| crystal | space group | method | result |
|---|---|---|---|
| CrTi2Te4 | C2/m | r²SCAN | largest atomic moment 3.63 μB; magnetisation 0.39 T; size of the spin polarisation at Fermi level 100 %; lead of parallel spins over the best other order 16 meV per magnetic atom |
| MoPt2 | Immm | r2SCAN+rVV10 | density 17.98 g/cm³; energy above competing phases -71 meV/atom; cohesive energy 6.47 eV/atom; states at Fermi level 0.59 per eV per atom |